Computed values

At the r2SCAN meta-GGA level, KLiO2 [P63/mmc] shows a conventional cell volume of 101.9 Å³ and a number of formula units Z of 2.

According to r2SCAN meta-GGA, NaCo₃Ru₄O₁₂ [Im3̄, No. 204] has a unit cell volume of 403.6 Å³ and a number of formula units Z of 2.

At the vdW-DF2 level, Sr-åkermanite (Sr<sub>2</sub>MgSi<sub>2</sub>O<sub>7</sub>) [P-42<sub>1</sub>m, #113] shows a unit cell volume (24 atoms) of 350.2 Å³.

At the r2SCAN+D4 level, rhombohedral platinum boride (PtB) [R-3m, #166] shows a unit cell volume (hexagonal axes) of 138.2 Å³ and a number of atoms in the cell of 12.

At the PET-OMat-S (machine-learned potential) level, tetragonal sodium bismuth sulfide (NaBiS<sub>2</sub>) [I4<sub>1</sub>/amd, #141] shows a unit cell volume (16 atoms) of 396.2 Å³.

According to PET-OMat-S (machine-learned potential), trigonal SnCd<sub>3</sub>STe<sub>3</sub> [P3m1, #156] has a volume of the conventional unit cell (Z = 1) of 281.6 Å³ and a volume per atom of 35.19 Å³.

At the PBE+U level, rhombohedral manganese molybdenum oxide (Mn<sub>6</sub>MoO<sub>12</sub>) [R-3, #148] shows a conventional cell volume (hexagonal axes, Z = 3) of 615.6 Å³ and a volume per atom of 10.80 Å³.

At the PET-OMat-S (machine-learned potential) level, Na2MoF6 [P-31m] shows a conventional cell volume of 128.0 Å³, a number of atoms in the cell of 9 and a volume per atom of 14.22 Å³.

According to r2SCAN meta-GGA, orthorhombic Sc<sub>5</sub>Si<sub>2</sub>Sb<sub>2</sub> [Cmce, #64] has a cell volume V (36 atoms) of 774.4 Å³.

According to r2SCAN meta-GGA, tetragonal BaSrRu<sub>2</sub>Rh<sub>2</sub>As<sub>4</sub> [P-4m2, #115] has a unit-cell volume of 207.9 Å³ and a number of formula units Z of 1.

At the r2SCAN+rVV10 level, trigonal TiPtSSe<sub>3</sub> [P3m1, #156] shows a cell volume V (Z = 1) of 127.5 Å³.

According to r2SCAN meta-GGA, KNa3GeNb2TeO12 [R3] has a volume of the unit cell (hexagonal axes, 60 atoms) of 690.0 Å³.

At the rVV10 level, monoclinic CuCd(SeO<sub>3</sub>)<sub>2</sub> [P2<sub>1</sub>/c, #14] shows a unit cell volume of 584.8 Å³ and a number of atoms in the cell of 40.

At the vdW-DF2 level, δ-HfN shows a unit cell volume (8 atoms) of 98.71 Å³.

At the r2SCAN meta-GGA level, rhombohedral CsGeI<sub>3</sub> shows a unit cell volume (hexagonal axes) of 661.8 Å³, a number of formula units Z of 3 and a volume per atom of 44.12 Å³.

According to r2SCAN meta-GGA, MgAgSb [I-4c2] has a unit cell volume of 1073 Å³ and a number of atoms in the cell of 48.